First-principles data

crystal; space group; theory; result
antimony selenide; R-3c; DFT (PBEsol); unit cell volume (hexagonal axes, 30 atoms) 870.7 Å³
ZrSi2; P21/m; hybrid DFT (HSE06); "unit-cell volume (Z = 2) 99.26 Å³; volume per atom 16.54 Å³"
Ti-Rh-Cu compound TiRhCu4; F-43m; DFT (r2SCAN); "unit cell volume 300.8 Å³; number of atoms in the cell 24"
Ag5NpS5; C2/m; DFT (r2SCAN); "cell volume (22 atoms) 467.7 Å³; volume per atom 21.26 Å³"
Cu2CdSnSe2Te2; Fmm2; r2SCAN+SOC; unit cell volume (Z = 4) 874.5 Å³
sodium scandium selenide NaScSe2; R-3m; PET-OMAD-S (machine-learned potential); volume of the unit cell (hexagonal axes, 12 atoms) 269.5 Å³
Rb4Hf4Ge3O16; R3m; r2SCANh; "cell volume (hexagonal axes) 1655 Å³; number of atoms in the cell 81"
Eu2Pd4PtAu; P4/mmm; DFT (r2SCAN); "conventional cell volume 145.8 Å³; number of formula units Z 1"
stannous fluoride; P4_2/mnm; DFT (PBE); cell volume (Z = 2) 118.4 Å³
Nb-W-Mo compound Nb2W3Mo4; P-3m1; DFT (r2SCAN); "volume of the unit cell 145.4 Å³; number of atoms in the cell 9"
Rb2Au3GeAs; R3m; r2SCAN+rVV10; cell volume (hexagonal axes, 21 atoms) 607.1 Å³
tellurium; Pm-3m; DFT-LDA; "unit cell volume 30.72 Å³; number of atoms in the cell 1"
GeBi2Sb2Se7; P-3m1; rev-vdW-DF2; "unit cell volume 324.4 Å³; number of atoms in the cell 12"
strontium gallium silicide Sr2GaSi3; P3m1; DFT (r2SCAN); conventional cell volume (6 atoms) 140.6 Å³
Ag-Cu-Ga compound AgCuGa4; P4/mmm; r2SCAN+rVV10; "volume of the conventional unit cell 103.0 Å³; number of formula units Z 1; volume per atom 17.17 Å³"
Zr4AsP3; Pm-3m; DFT (PBEsol); "unit cell volume 147.0 Å³; number of formula units Z 1"